Calculated properties

SnScCuSeS2 (#63) by r2SCAN => energy above hull 102 meV/atom, cohesive energy 4.31 eV/atom, density 4.97 g/cm³, formation energy with spin-orbit coupling -1.040 eV/atom
N-niobium pentoxide (#12) by r2SCAN => energy above hull 0.0 meV/atom, cohesive energy 6.75 eV/atom, density 4.46 g/cm³ [observed: Nb2O5 (monoclinic): density = 4.6 g/cm³; Nb2O5 (phase not stated): cohesive energy = 6.85 eV per atom (atomization enthalpy at 298 K, from measured heats, thermochemical cycle)]
C8H10F2N6O3 (P-1) by r2SCAN+rVV10 => energy above hull 174 meV/atom, cohesive energy 4.78 eV/atom, density 1.81 g/cm³
Pu3TeBr7 (#156) by r2SCAN+rVV10 => energy above hull 79 meV/atom, cohesive energy 3.96 eV/atom, density 5.76 g/cm³, formation energy with spin-orbit coupling -1.748 eV/atom
Ca3(PO4)2 (R-3m) by r2SCAN => energy above hull 15 meV/atom, cohesive energy 5.87 eV/atom, density 3.48 g/cm³ [observed: density = 3.447 g/cm³ (γ (tuite), polycrystal, natural mineral, X-ray density for ideal composition, synchrotron X-ray diffraction); Ca3(PO4)2 (phase not stated): cohesive energy = 7278 kJ/mol (298 K, enthalpy of atomisation at 298.15 K)]
tribarium diantimonide (#122) by r2SCAN+rVV10 => energy above hull 0.0 meV/atom, cohesive energy 3.75 eV/atom, density 5.01 g/cm³, formation energy with spin-orbit coupling -1.300 eV/atom [observed: Ba3Sb2 (phase not stated): formation enthalpy = -733 kJ/mol]
protactinium molybdenum oxide PaMo5O16 (#3) by r2SCAN+U => energy above hull 0.0 meV/atom, density 5.43 g/cm³, formation energy with spin-orbit coupling -2.285 eV/atom
cesium actinium protactinium sulfide Cs2Ac2PaS6 (#12) by r2SCAN+rVV10 => energy above hull 53 meV/atom, cohesive energy 5.24 eV/atom, density 4.81 g/cm³, formation energy with spin-orbit coupling -2.094 eV/atom
silver cobalt iodide Ag2CoI4 (#121) by r2SCAN+U+rVV10 => energy above hull 10 meV/atom, density 5.29 g/cm³, formation energy with spin-orbit coupling -0.246 eV/atom
C12H16O2 (#14) by r2SCAN+rVV10 => energy above hull 147 meV/atom, cohesive energy 4.71 eV/atom, density 1.39 g/cm³
MnSb2O6Te (#15) by r2SCAN+U => energy above hull 194 meV/atom, density 5.80 g/cm³, formation energy with spin-orbit coupling -1.405 eV/atom
ordered InAs0.5P0.5 (#122) by r2SCAN+rVV10 => energy above hull 2 meV/atom, cohesive energy 3.33 eV/atom, density 5.21 g/cm³
WTbBaNaO6 (#216) by r2SCAN (remark: 4f levels left out) => energy above hull 41 meV/atom, density 6.89 g/cm³, formation energy with spin-orbit coupling -2.910 eV/atom
praseodymium ytterbium selenide PrYbSe3 (#63) by r2SCAN+rVV10 (remark: One compound that might be among its lowest competing phases, Pr4Yb11Se22 (structure by analogy, space group C2/m, with 37 atoms in its primitive cell), went uncalculated, so the energy above the hull may be too low) => energy above hull 31 meV/atom
C15H13BrN2O (#4) by r2SCAN+rVV10 => energy above hull 230 meV/atom, cohesive energy 5.07 eV/atom, density 1.61 g/cm³
strontium hafnium fluoride SrHfF6 (#67) by r2SCAN => energy above hull 0.0 meV/atom, cohesive energy 5.86 eV/atom, density 5.79 g/cm³, formation energy with spin-orbit coupling -4.181 eV/atom